First-principles data

r2SCAN+U predicts that SrCaCrF<sub>7</sub> [#62] (remark: the magnetic order is undecided) has a total magnetic moment of 3.0 μB per formula unit.
r2SCAN+rVV10 predicts that MoSe<sub>4</sub> [#123] has a total magnetic moment of 0.00 μB per formula unit.
DFT (r2SCAN) gives NaLaS<sub>2</sub> [#194] a magnetic moment of 0.00 μB per formula unit.
DFT (r2SCAN) gives LaRuSi<sub>3</sub> [#65] a total spin moment per formula unit of 0.00 μB.
DFT (r2SCAN) gives orthorhombic ZnSb [#61] a total magnetic moment per formula unit of 0.00 μB.
optB86b-vdW gives Cd<sub>5</sub>Se<sub>4</sub>I<sub>2</sub> [#115] a magnetic moment of 0.00 μB/formula unit.
r2SCAN+rVV10 gives CsGa7 [R-3m] a total spin moment per formula unit of 0.00 μB.
r2SCAN+rVV10 predicts that MgBe<sub>2</sub>Te<sub>3</sub> [#9] has a magnetic moment of 0.00 μB/formula unit.
DFT (r2SCAN) predicts that Mn<sub>3</sub>O<sub>2</sub>S [#12] has a magnetic moment of 0.00 μB per formula unit.
r2SCAN+rVV10 gives GaSiS [#166] a net moment of 0.00 μB/formula unit.
DFT (r2SCAN) gives Os2CoGe [F-43m] (remark: another spin order may be lower) a magnetic moment of 3.53 μB/formula unit.
DFT (r2SCAN) predicts that Fe<sub>2</sub>N [#2] has a total spin moment per formula unit of 3.14 μB.